Simulation summary

crystal, space group, method, result
Cd3Se2Te, P3m1, PET-OMat-S (machine-learned potential), unit cell volume (Z = 1) 191.9 Å³
lutetium orthoniobate, P2/c, r²SCAN+D3(BJ)-ATM, volume of the unit cell 140.4 Å³; number of atoms in the cell 12
PdCu2Zn3, P4/mmm, PET-OMat-S (machine-learned potential), cell volume V (Z = 1) 81.01 Å³
Y2Rh3IrSi4, P-4m2, r²SCAN, unit-cell volume (10 atoms) 162.8 Å³
Sr2PdAl, R3m, HSE, "volume of the conventional unit cell (hexagonal axes, Z = 3) 418.2 Å³"
YScCu, I4mm, AM05, unit-cell volume (6 atoms) 129.4 Å³
BaSrZn2Ge2, P-3m1, r²SCAN, volume of the unit cell 155.9 Å³; number of atoms in the cell 6; volume per atom 25.99 Å³
LiZn2Pt, Fm-3m, GGA-PBEsol, unit cell volume 217.6 Å³; number of atoms in the cell 16